First-principles data

Q: What does r2SCAN+rVV10 give for UTe4Cl6 in C2/m, monoclinic?
A: The E_above_hull is 31 meV atom⁻¹, the cohesion energy is 3.34 eV atom⁻¹, the D(EF) is 0.48 per eV per atom, the band value of the electronic specific heat coefficient is 12.3 mJ/(mol K²), the density is 4.29 g/cc and the formation energy with SOC is -1.169 eV atom⁻¹.

Q: What does DFT (r2SCAN) give for FeCoNi3 in Cmcm?
A: The E_above_hull is 25 meV atom⁻¹, the cohesion energy is 4.75 eV atom⁻¹, the D(EF) is 0.60 per eV per atom, the band value of the electronic specific heat coefficient is 7.05 mJ/(mol K²) and the density is 8.93 g/cc.

Q: What does DFT (r2SCAN) give for Mg2RhIr in Cm, monoclinic?
A: The E_above_hull is 31 meV atom⁻¹, the cohesion energy is 4.40 eV atom⁻¹, the D(EF) is 0.28 per eV per atom, the band value of the electronic specific heat coefficient is 2.60 mJ/(mol K²), the density is 9.34 g/cc and the formation energy with SOC is -0.396 eV atom⁻¹.

Q: What does DFT (r2SCAN) give for MnFeNi14 in P4/mmm, tetragonal?
A: The E_above_hull is 17 meV atom⁻¹, the cohesion energy is 4.64 eV atom⁻¹, the D(EF) is 1.05 per eV per atom, the band value of the electronic specific heat coefficient is 39.7 mJ/(mol K²) and the density is 9.00 g/cc.

Q: What does r2SCAN+rVV10 give for In2SnSe4 in C2/m, monoclinic?
A: The E_above_hull is 38 meV atom⁻¹, the cohesion energy is 3.38 eV atom⁻¹, the D(EF) is 0.04 per eV per atom, the band value of the electronic specific heat coefficient is 0.63 mJ/(mol K²), the density is 5.85 g/cc and the formation energy with SOC is -0.576 eV atom⁻¹.

Q: What does DFT (r2SCAN) give for Sr2CuAg in Amm2, orthorhombic?
A: The E_above_hull is 36 meV atom⁻¹, the cohesion energy is 2.74 eV atom⁻¹, the D(EF) is 0.59 per eV per atom, the band value of the electronic specific heat coefficient is 5.52 mJ/(mol K²) and the density is 4.80 g/cc.

Task: estimate the DFT (r2SCAN) result for Mg2In5Ga2 in P-1, triclinic.
Answer: E_above_hull 83 meV atom⁻¹, cohesion energy 2.36 eV atom⁻¹, D(EF) 0.40 per eV per atom, band value of the electronic specific heat coefficient 8.46 mJ/(mol K²) and density 5.92 g/cc

Q: What does DFT (r2SCAN) give for Y3AgAu in Cmcm, orthorhombic?
A: The E_above_hull is 60 meV atom⁻¹, the cohesion energy is 4.23 eV atom⁻¹, the D(EF) is 0.54 per eV per atom, the band value of the electronic specific heat coefficient is 6.40 mJ/(mol K²), the density is 7.48 g/cc and the formation energy with SOC is -0.508 eV atom⁻¹.

Q: What does DFT (r2SCAN) give for Fe2NiPd in P4/mmm?
A: The E_above_hull is 28 meV atom⁻¹, the cohesion energy is 4.61 eV atom⁻¹, the D(EF) is 0.62 per eV per atom, the band value of the electronic specific heat coefficient is 5.88 mJ/(mol K²) and the density is 9.22 g/cc.

Task: estimate the DFT (r2SCAN) result for La2Pd2Si in Immm.
Answer: E_above_hull 62 meV atom⁻¹, cohesion energy 5.02 eV atom⁻¹, D(EF) 0.30 per eV per atom, band value of the electronic specific heat coefficient 3.50 mJ/(mol K²) and density 7.73 g/cc

Q: What does r2SCAN+U give for Ca3Mn2SbO9 in P-1, triclinic?
A: The E_above_hull is 22 meV atom⁻¹, the D(EF) is 0.03 per eV per atom, the band value of the electronic specific heat coefficient is 1.1 mJ/(mol K²), the density is 4.88 g/cc and the formation energy with SOC is -2.526 eV atom⁻¹.

Q: What does DFT (r2SCAN) give for Ag3Zn3Ga in P-1, triclinic?
A: The E_above_hull is 42 meV atom⁻¹, the cohesion energy is 2.27 eV atom⁻¹, the D(EF) is 0.21 per eV per atom, the band value of the electronic specific heat coefficient is 3.50 mJ/(mol K²) and the density is 8.61 g/cc.